1. Mg$_6$RuTe$_2$ [P$\bar{6}$2m]: r²SCAN total magnetic moment 0.15 μB/formula unit
2. Mn5PtAs2 [P21/c]: r2SCAN+rVV10 total magnetic moment 0.00 μB/formula unit
3. Hf$_2$FeIr$_3$ [Cmmm]: AM05 (remark: another spin order may be lower) total magnetic moment 2.64 μB/formula unit
4. CsUHfTe$_5$ [Pmma]: LDA (remark: another spin order may be lower) total magnetic moment 1.76 μB/formula unit
5. Hg3BeS4 [I-42m]: r2SCAN+rVV10 total magnetic moment 0.00 μB/formula unit
6. Ac$_2$CuTiO$_6$ [P2$_1$/c]: r2SCAN+U total magnetic moment 0.00 μB/formula unit
7. HgNbO3 [P-1]: r2SCAN+rVV10 total magnetic moment 0.00 μB/formula unit
8. Fe2Ni3 [C2/m]: optB86b-vdW total magnetic moment 7.12 μB/formula unit